First-principles data

the palladium platinum sulfide PdPtS2 (space group #53) (at T = 600 K) was studied in DFT (r2SCAN), where its intragranular κ_lat along the a axis (grain size 100 nm) equals 10 W/(m K), its phonon thermal conductivity in the b direction inside one 100 nm grain equals 9.1 W/(m K) and its c-axis κ_ph within one 100 nm crystallite equals 10 W/(m K). CaZr(BO3)2 (space group #148) (at T = 300 K) was studied in DFT (r2SCAN), where its lattice thermal conductivity κ_L equals 7.0 W/(m K), its isotopically pure κ_ph equals 7.1 W/(m K), its lattice thermal conductivity at a grain size of 100 nm equals 5.0 W/(m K), its thermal diffusivity of the lattice equals 3.0 mm²/s, its volumetric heat capacity at constant volume equals 2.35 MJ/(m³ K) and its heat-capacity-weighted mean anharmonic linewidth relative to frequency (%) equals 1.7. Within DFT (r2SCAN), the barium copper arsenide BaCuAs (space group #198) is found to have an enthalpy of formation of -0.9 eV atom⁻¹. Within DFT (r2SCAN), the cesium potassium technetium oxide Cs3KTc2O8 (space group #12) (remark: has imaginary modes; may be too low, without LO-TO splitting) is found to have a maximum phonon frequency of 888 1/cm. the potassium thallium tin selenide KTlSnSe2 (space group #12) was studied in r2SCAN+rVV10, where its energy above the convex hull equals 52 meV atom⁻¹, its cohesion energy equals 3.15 eV atom⁻¹, its mass per unit volume equals 5.28 g/cc and its spin-orbit-corrected formation energy per atom equals -0.700 eV atom⁻¹. Within r2SCAN+rVV10 with HSE06 band edges, a Mg2Si (111) (Fm-3m)/MgBe2N2 (0001) (P-3m1) heterostructure is found to have a hole barrier from Mg2Si into MgBe2N2 of 2.33 eV and an electron barrier from MgBe2N2 into Mg2Si of -2.56 eV. Within LAK, Sr32Mg15SiP32 (space group Cm) is found to have a total magnetic moment per atom of 0.0 μ_B/atom. Within r2SCAN+rVV10, the silver indium aluminum selenide Ag2InAlSe4 (space group #82) is found to have a single-crystal elastic constant C11 of 72.4 GPa, a single-crystal elastic constant C12 of 52.0 GPa, a single-crystal elastic constant C13 of 50.6 GPa, a single-crystal elastic constant C33 of 63.4 GPa, a single-crystal elastic constant C44 of 16.1 GPa and a single-crystal elastic constant C66 of 22.0 GPa. the lithium manganese iron oxide Li3MnFeO6 (space group #5) was studied in r2SCAN+U shifted to the HSE06 gap, where its index of refraction at 589 nm for light polarized perpendicular to the ab-plane equals 2.47, its index of refraction for b-polarized light (589 nm) equals 2.89 and its n (E ∥ a, λ = 589 nm) equals 2.93. Within DFT (r2SCAN), Ca2Ni2Au intermetallic (space group #71) is found to have a Ni quadrupolar coupling constant C_Q (absolute value) of 8.21 MHz and a position of the highest-frequency peak in the nickel NQR spectrum of 4.14 MHz. Mo2RuNi intermetallic (space group #123) was studied in revTPSS, where its D(E) averaged from about 0.2 eV below to about 0.2 eV above E_F equals 0.623 states/eV per atom and its avg. Fermi velocity v_F equals 5.152 10⁵ m/s. Sc3RuPd2Ga3 (space group P-62m) was studied in DFT (r2SCAN), where its average net Bader charge per Sc atom equals 1.57 e, its average net Bader charge per Ru atom equals -1.11 e, its average net Bader charge per Pd atom equals -1.45 e and its average net Bader charge per Ga atom equals -0.23 e. Hf2GeN4 (space group Fd-3m) was studied in DFT (r2SCAN), where its total magnetic moment per atom equals 0.0 μ_B/atom. Zr3NbFe4 (space group P4/mmm) was studied in DFT (r2SCAN), where its volume dependence of the magnetic moment, ∂ln m/∂ln V equals 2.35 and its bulk modulus (K) equals 144 GPa. Within r2SCAN+rVV10, the potassium sodium telluride KNaTe (space group #62) is found to have an electron mass parallel to the c-axis of 0.23 m_e, an effective electron mass in the a direction of 0.25 m_e and an electron effective mass along b of 0.26 m_e. P-type carriers in Pd(NO3)2 (space group #14) was studied in r2SCAN + spin-orbit coupling, where its Seebeck coefficient at 600 K and a carrier concentration of 1e+18 cm⁻³ equals 791 μV/K, its Seebeck coefficient at 600 K and a carrier concentration of 1e+19 cm⁻³ equals 592 μV/K, its Seebeck coefficient at 600 K and a carrier concentration of 1e+20 cm⁻³ equals 394 μV/K and its Seebeck coefficient at 600 K and a carrier concentration of 1e+21 cm⁻³ equals 193 μV/K.